Computed values

Task: estimate the r2SCAN result for amorphous Ni83P11Zr6 (remark: a learned potential made the glass; some cells are partly ordered; this method failed its lab check).
Answer: vibrational thermal conductivity at 300 K 0.91 W/(m K)